DFT results

C7H7N3 in Pca21 was studied in hybrid DFT (HSE06), where its computed E_gap equals 3.26 eV.
SrCuAgSb2 in I-4m2 was studied in r2SCAN+rVV10, where its ε″ (interband, 0.5 eV) equals 10, its ε″ (interband, 0.75 eV) equals 14, its ε″ (interband, 1 eV) equals 17, its ε″ (interband, 1.25 eV) equals 24, its ε″ (interband, 1.5 eV) equals 20 and its ε″ (interband, 2 eV) equals 11.
Hf2Fe3Co in R-3m was studied in r2SCAN + spin-orbit coupling, where its Co orbital magnetic moment (spin quantization axis along c) equals 0.114 μ_B, its Fe orbital magnetic moment (spin quantization axis along a) equals 0.057 μ_B and its Co orbital magnetic moment (spin quantization axis along a) equals 0.076 μ_B.
Ruddlesden-Popper K3Ni2F7 was studied in r2SCAN+U, where its avg. spin mag. moment per Ni (own + induced) equals 2 μ_B.
Within PET-MAD-S 1.6 (machine-learned potential), zinc sulfide (ZnS) in P3m1 (+1% equibiaxial strain in (10-10)) is found to have a softest optical mode frequency at q = 0 (negative if unstable) of 27.06 1/cm.
The (110) surface of Ca4YS5 in I4/mmm (ending in Ca4YS5 over Ca4YS5) was studied in DFT (r2SCAN), where its outward relaxation of surface Ca atoms relative to the slab center equals -0.06 Å, its outward relaxation of surface S atoms relative to the slab center equals 0.06 Å and its outward relaxation of surface Y atoms relative to the slab center equals -0.26 Å.
Within r2SCAN+rVV10, La4SiAsTe2 in P2/m is found to have a density of states at the Fermi energy including spin-orbit interaction of 0.31 per eV per atom.
Within DFT (r2SCAN), the 237Np nuclear gamma resonance (NGR) spectrum of NpHO in R-3m is found to have a Np isomer shift relative to NpAl2 of 19 mm/s.
LaPdZnGe2 in I-4m2 (+2% equibiaxial strain in (110)) was studied in DFT-PBEsol, where its softest optical mode frequency at q = 0 (negative if unstable) equals 37.30 1/cm.
Cu3VSe4 in I-42m was studied in DFT (r2SCAN), where its ΔH_f equals -0.43 eV atom⁻¹.
dimanganese boride (Mn2B) in I4/mcm (+2% equibiaxial strain in (100), other strain components zero) was studied in DFT-PBEsol, where its softest optical mode frequency at q = 0 (negative if unstable) equals 217.2 1/cm.
Li2HfN2 in P-3m1 was studied in DFT (r2SCAN), where its elastic tensor component C11 equals 391 GPa, its elastic tensor component C12 equals 68.0 GPa, its elastic tensor component C13 equals 57.0 GPa, its elastic tensor component C33 equals 218 GPa, its elastic tensor component C44 equals 116 GPa and its elastic tensor component C14 equals -21.2 GPa.
Within DFT (r2SCAN), BaAg2P2 in I4/mmm is found to have a ΔH_f of -0.54 eV atom⁻¹.
Within HSE06 + spin-orbit coupling, free carriers (electrons) in BiMgVO5 in P2_1/c is found to have a maximum PF/τ at 300 K of 10 ×10¹⁰ W/(m K² s), a maximum PF/τ at 600 K of 11 ×10¹⁰ W/(m K² s) and a maximum PF/τ at 900 K of 11 ×10¹⁰ W/(m K² s).
Within r2SCAN+rVV10, the (11-2) surface plane of La6P2Se3S in C2/m (La6P2Se3S termination above La6P2Se3S) is found to have a work function of 2.41 eV.
Within DFT (r2SCAN), LaInTeO6 in P-31c (at a temperature of 300 K) is found to have a frequency at which the normalised accumulated lattice thermal conductivity reaches 50% of 57 1/cm and a frequency at which the normalised accumulated lattice thermal conductivity reaches 90% of 160 1/cm.
Within hybrid DFT (HSE06), BiNiPoO6 in P-31c is found to have a largest magnitude of the magnetisation integrated over one Ni-centred atomic sphere of 1.67 μ_B.
Within DFT (r2SCAN), diplatinum silicide/silicon(111), with segregated Mg is found to have an interface energy per unit area of 0.22 J m⁻².
Y2Zn16In in R3m was studied in DFT (r2SCAN), where its ε_1 at 633 nm equals 2.3 and its dielectric loss factor ε″ at 633 nm wavelength equals 34.
NaLiIn2I4 in P2/m was studied in r2SCAN+rVV10, where its m_h* (⊥ ab plane) equals 0.26 mₑ, its hole effective mass along b equals 1.1 mₑ and its a-axis hole effective mass equals 1.1 mₑ.
Mn2FeCr3O8 in R-3m was studied in r2SCAN+U, with HSE06's ε∞, where its top of the phonon spectrum at Γ with the LO–TO correction applied equals 685 1/cm and its polar coupling factor 1/ε(∞) − 1/ε(0) equals 0.1224.
Nb7V2O10 in P4/mmm (gap: HSE06, wavelength: 443, period: 100, width: 30, height: 150) was studied in r2SCAN+U, with independent particles, where its film RI at 443 nm equals 2.40 and its optical constant k of the film at 443 nm equals 1.93.
Within Boltzmann equation in r2SCAN, with Ga's mass set to 280, GaGeO3 in P-31m (temperature: 300, mass of: Ga, mass: 280.0) is found to have a r2SCAN Boltzmann-transport lattice thermal conductivity κ_lat at 300 K, averaged over x, y and z, with the mass of one element artificially changed of 21.08 W/m·K, a phonon thermal conductivity κ_ph in the highest-κ direction at 300 K, from the Boltzmann equation with r2SCAN and a modified mass for one element of 23.61 W/m·K, a κ_lat along the lowest-conductivity axis (T = 300 K, BTE, r²SCAN, mass of one atomic species changed) of 16.01 W/m·K, a lattice thermal conductivity anisotropy κ_max/κ_min at 300 K with one element's mass changed (BTE, r2SCAN) of 1.47, a mean phonon thermal conductivity of the isotopically pure crystal at 300 K from the Boltzmann transport equation in r2SCAN, with the mass of one element altered of 21.61 W/m·K and a r²SCAN BTE mode-averaged phonon linewidth normalized by frequency at 300 K with mass substitution on one element of 1.09 %.
Pa2PuS6 in C2/m was studied in r2SCAN+rVV10, where its computed band-gap energy (incl. SOC) equals 0.00 eV.